First-principles data

crystal & space group & method & unit cell volume (Z = 1) [Å³] & volume per atom [Å³] \\
\hline
F2HgSc4 & P-3m1, trigonal & r²SCAN & 136.9 & 19.56 \\